| compound | symmetry | expt. | method | result |
|---|---|---|---|---|
| ordered InAs$_{0.25}$P$_{0.75}$ | P-43m | - | r2SCAN+rVV10 | energy above hull 4 meV/atom; cohesive energy 3.39 eV/atom; density 4.98 g/cm³ |
| SrCu(SeO3)2 | C2/c | - | r2SCAN | energy above hull 0.0 meV/atom; cohesive energy 4.22 eV/atom; density 4.39 g/cm³ |
| NH$_4$H$_2$PO$_4$ | P2$_1$2$_1$2$_1$ | NH4H2PO4 (I-42d): density = 1.803 g/cm³ (298 K) | r2SCAN+rVV10 | energy above hull 15 meV/atom; cohesive energy 4.09 eV/atom; density 1.65 g/cm³ |
| In$_2$ZnTe$_3$Se | P1 | - | r2SCAN+rVV10 | energy above hull 9 meV/atom; cohesive energy 2.99 eV/atom; density 5.65 g/cm³; formation energy with spin-orbit coupling -0.525 eV/atom |
| CoCr3P6Te2O24 | P1 | - | r2SCAN+U | energy above hull 91 meV/atom; density 3.82 g/cm³; formation energy with spin-orbit coupling -2.112 eV/atom |
| PaBa$_2$Se$_2$S$_2$ | I4/mmm | - | r2SCAN+rVV10 | energy above hull 72 meV/atom; cohesive energy 5.41 eV/atom; density 5.41 g/cm³; formation energy with spin-orbit coupling -2.150 eV/atom |
| TiPu$_3$K$_4$Se$_8$ | R-3m | - | r2SCAN+rVV10 | energy above hull 26 meV/atom; cohesive energy 4.30 eV/atom; density 5.70 g/cm³; formation energy with spin-orbit coupling -1.695 eV/atom |
| bismuthyl nitrate | Pcca | BiO(NO3) (phase not stated): density = 4.93 g/cm³ (298 K) | r2SCAN+rVV10 | energy above hull 0.0 meV/atom; cohesive energy 3.94 eV/atom; density 6.50 g/cm³; formation energy with spin-orbit coupling -0.731 eV/atom |